Simulation summary

Task: estimate the r2SCAN+U, at the ground state's structure result for Gd2LiSiB3O10 [P-1, no. 2].
Answer: estimated depth of the Ce³⁺ 5d level below the conduction band edge 0.66 eV

Task: estimate the PBEsol, at the ground state's structure result for Ta3GdO9 [P21/m, no. 11].
Answer: estimated depth of the Ce³⁺ 5d level below the conduction band edge -0.17 eV